DFT results

crystal & space group & theory & remark & direction-averaged hole mass m$_h$ (harmonic mean) [m₀] \\
\hline
Ga2ScAsS3 & Cm & r²SCAN & doubtful & 0.480 \\
Pb$_2$ZrSnO$_6$ & Pmm2, orthorhombic & MS1 & - & 1.016 \\